InAsS3Se (space group No. 1) (at the lattice parameters of InPS3Se) was studied in PBEsol+D3, where its calculated minimum direct energy gap equals 1.923 eV.